First-principles data

* Ba(OH)2·3H2O (space group Pnma, No. 62), conduction electrons: r2SCAN with spin–orbit coupling S (900 K, doping 1e+18 cm⁻³) -539 μV K⁻¹, S (900 K, doping 1e+19 cm⁻³) -342 μV K⁻¹, S (900 K, doping 1e+20 cm⁻³) -161 μV K⁻¹
* Ba3Mn2As2Te2 (space group I4/mmm, No. 139), (1 0 7)-oriented surface: r2SCAN+rVV10 E_surf 0.6 J/m²
* ordered Zn0.8Hg0.2Se0.2Te0.8 (space group P1, No. 1), +0.8% (001) biaxial strain: r2SCAN0 computed Eg 2.4 eV
* W3MoSe4S4 (space group P-6m2): r2SCAN+rVV10 shear modulus 39.9 GPa, modulus of elasticity in tension 96.6 GPa, Poisson's coefficient ν 0.21, ρ 7.81 g/cm³, B 40.0 GPa, universal elastic anisotropy index 5.3
* ordered V3W0.5Mo0.5 (space group Amm2, No. 38): DFT-r2SCAN N(EF) 1.10 per eV per atom
* SrCoF6 (space group C2/m, No. 12): r2SCAN+U (remark: has imaginary modes; without LO-TO splitting) ω_max(Γ) 633 cm^-1
* Nb3Mo3Te8 (space group R3, No. 146): r2SCAN+rVV10 ρ 7.14 g/cm³, energy above the convex hull of competing phases 65 meV atom⁻¹, E_coh 4.53 eV atom⁻¹, total density of states (TDOS) at EF 0.46 per eV per atom
* wurtzite magnesium telluride, [11-20]–[0001] shear strain: +3%: HSE06+BSE refractive index n at 589 nm with electron-hole interaction 2.743
* La3Zn9Ga2 (space group Immm): DFT-r2SCAN 5d orbital population per La atom (occupied states) 2.9, centre of gravity of the occupied La 5d states with respect to the Fermi energy -2.11 eV, 4f orbital population per La atom (occupied states) 0.2, centre of gravity of the occupied La 4f states with respect to the Fermi energy -1.43 eV, 3d orbital population per Zn atom (occupied states) 9.9, centre of gravity of the occupied Zn 3d states with respect to the Fermi energy -7.35 eV
* half-Heusler ZrRhSb, vacant Zr site, under the most favorable growth conditions for the defect: r2SCAN with HSE06 band edges formation energy (EF = Eg/2) 2.10 eV
* Ca2Pt4ZnSi3 (space group P-4m2, No. 115): DFT-r2SCAN V/N 18 Å^3/atom
* ordered Cs0.5Rb1.5ZnH4 (space group P-3m1, No. 164): r2SCAN shifted to the HSE06 gap direct absorption onset at α = 1 μm⁻¹ 4.02 eV, computed absorption edge offset above Eg 0.03 eV, direct absorption onset at α = 10 μm⁻¹ 4.88 eV, coefficient of direct absorption for 589 nm light 0.00 per μm, η_max of an ideal 0.5 μm thick solar cell (direct transitions only) 0.0 %